Computed values

When CsAgNpSe3 (Cmcm) is calculated with r2SCAN+rVV10, the unit-cell volume is 716.4 Å³, the number of formula units Z is 4 and the volume per atom is 29.85 Å³. When ZnPt2O5 (Pmn21) is calculated with DFT (PBEsol), the unit-cell volume (16 atoms) is 173.0 Å³ and the volume per atom is 10.81 Å³. We ran rev-vdW-DF2 on SrBr2 (R-3m) and found that its unit-cell volume (hexagonal axes) is 654.2 Å³ and its number of atoms in the cell is 18. We ran r2SCAN+rVV10 on C8H14O6 (#4) and found that its unit-cell volume is 431.2 Å³ and its number of atoms in the cell is 56. When CsKHgF6 (#156) is calculated with PET-MAD-S 1.6 (machine-learned potential), the unit-cell volume is 157.8 Å³ and the number of formula units Z is 1. When Hf4ZrW3C8 (#8) is calculated with SevenNet-0 (machine-learned potential), the unit-cell volume (32 atoms) is 376.8 Å³. When RbNH2SO3 (#8) is calculated with r2SCAN meta-GGA, the unit-cell volume (Z = 2) is 236.8 Å³. When L12 AlFe3 (#221) is calculated with DFT (PBEsol), the unit-cell volume is 46.61 Å³, the number of atoms in the cell is 4 and the volume per atom is 11.65 Å³. We ran HSE06 hybrid DFT on HfAuAg (I4mm) and found that its unit-cell volume is 110.7 Å³, its number of atoms in the cell is 6 and its volume per atom is 18.45 Å³. When Te (#221) is calculated with r2SCAN meta-GGA, the unit-cell volume is 32.38 Å³ and the number of atoms in the cell is 1. We ran DFT (PBE) on Ti3WO8 (#1) and found that its unit-cell volume is 121.2 Å³ and its number of formula units Z is 1. When Ta3Ru (#225) is calculated with r2SCAN meta-GGA, the unit-cell volume (16 atoms) is 265.8 Å³. When ZrSi3O8 (#160) is calculated with DFT (PBEsol), the unit-cell volume (hexagonal axes, 36 atoms) is 718.4 Å³. When NaLiPbGeS4 (#82) is calculated with PET-OMat-S (machine-learned potential), the unit-cell volume (16 atoms) is 362.1 Å³. We ran r2SCAN meta-GGA on IrRuCu2Al4 (#156) and found that its unit-cell volume is 115.2 Å³, its number of formula units Z is 1 and its volume per atom is 14.40 Å³. We ran DFT (PBEsol) on InNb2NCl2 (#164) and found that its unit-cell volume is 234.1 Å³ and its number of formula units Z is 2.